* orthorhombic SrCuO₂: r2SCAN unit-cell volume (Z = 4) 228.0 Å³
* Hf1 N6 Nb2 Ta3 (space group Cm): PBE unit-cell volume (Z = 2) 263.9 Å³
* LaGd2Au2In (space group P-3m1): r2SCAN unit-cell volume (Z = 1) 155.6 Å³
* Au4 P1 Si1 (space group R3̄m): PBEsol unit-cell volume (hexagonal axes, 18 atoms) 320.5 Å³
* InSc3O6 (space group Cm): SevenNet-l3i5 (machine-learned potential) unit-cell volume (20 atoms) 254.7 Å³, volume per atom 12.73 Å³
* C1 Hf4 N3 (space group R3̄m): r²SCAN-L unit-cell volume (hexagonal axes, Z = 3) 286.1 Å³, volume per atom 11.92 Å³
* CoNiCu (space group P3m1): PET-OMat-S (machine-learned potential) unit-cell volume 33.40 Å³, number of formula units Z 1
* Zn2SiO4 (space group I-42m): r2SCAN unit-cell volume 171.8 Å³, number of formula units Z 2
* La5 P4 S1 (space group Immm): r2SCAN unit-cell volume (20 atoms) 549.2 Å³
* As3 K1 Si3 (space group Pmn2₁): r²SCAN+rVV10 unit-cell volume (Z = 2) 354.3 Å³
* Hf1 Zn2 Zr3 (space group P4mm): PBEsol unit-cell volume 117.2 Å³, number of formula units Z 1
* In4 N2 P1 Sb1 (space group Amm2): WC unit-cell volume 357.5 Å³, number of formula units Z 2